Simulation summary

rhombohedral O6TeTiTl2 (R3)
functional: r²SCAN+rVV10
energy above hull: 0.0 meV/atom
cohesive energy: 4.68 eV/atom
density: 6.81 g/cm³
formation energy with spin-orbit coupling: -1.723 eV/atom

PbPdH2F8 (C2/m)
functional: r²SCAN+rVV10
energy above hull: 76 meV/atom
cohesive energy: 3.41 eV/atom
density: 5.17 g/cm³
formation energy with spin-orbit coupling: -1.772 eV/atom